DFT results

Fe9Ga2O12 [No. 2] | r2SCAN+U | magnetic moment per formula unit: 0.00 μB